First-principles data

CsAgF5 (space group Immm) was studied in r2SCAN shifted to the HSE06 gap, where its a-axis refractive index at 589 nm equals 0.18, its refractive index along the b axis at 589 nm equals 1.94 and its index of refraction along c at a wavelength of 589 nm equals 1.93.

indium monoarsenide (space group #187) was studied in TPSS, where its calculated energy band gap equals 0.00 eV. Experimentally, InAs (zinc blende, F-43m) has a band gap of 0.36 eV.